Simulation summary

Calculations on Pt3Pd2 (space group I4/mmm) with r²SCAN+SOC yield a unit cell volume (Z = 2) of 151.2 Å³ and a volume per atom of 15.12 Å³.
With r2SCAN, we obtain for ordered In₀.₈Ga₀.₂Sb (space group I4̄, #82) a cell volume V (20 atoms) of 676.9 Å³ and a volume per atom of 33.84 Å³.
Calculations on CaPdCuAl (space group R3m, #160) with r2SCAN yield a volume of the conventional unit cell (hexagonal axes) of 239.6 Å³, a number of atoms in the cell of 12 and a volume per atom of 19.97 Å³.
Calculations on K₂CuI (space group Cmcm, #63) with PET-MAD-S 1.6 (machine-learned potential) yield a unit cell volume (16 atoms) of 632.9 Å³ and a volume per atom of 39.56 Å³.
With r²SCAN+rVV10, we obtain for W₂SnS₅Te (space group Cm, #8) a cell volume (18 atoms) of 391.3 Å³.
With r²SCAN+rVV10, we obtain for LiI·H2O (space group Pmma) a conventional cell volume of 152.0 Å³ and a number of atoms in the cell of 10.
Calculations on Ti₄Mn₃Fe₅ (space group P6̄m2, #187) with r2SCAN yield a cell volume V of 161.6 Å³ and a number of atoms in the cell of 12.
Calculations on garnet Li₃Lu₃Te₂O₁₂ with r2SCAN yield a volume of the conventional unit cell (160 atoms) of 1790 Å³ and a volume per atom of 11.19 Å³.
With PET-OMat-S (machine-learned potential), we obtain for Y₂Ge₅ (space group Pmmn, #59) a volume of the unit cell of 297.1 Å³, a number of atoms in the cell of 14 and a volume per atom of 21.22 Å³.
Calculations on Ca₂AgCu₂ (space group C2/c, #15) with r2SCAN yield a cell volume (20 atoms) of 424.3 Å³.
Calculations on DyRh3C (space group Pm-3m) with MACE-MPA-0 (machine-learned potential) yield a unit cell volume (5 atoms) of 71.96 Å³.
With PBE, we obtain for sphalerite (ZnS) a cell volume of 160.2 Å³, a number of formula units Z of 4 and a volume per atom of 20.03 Å³.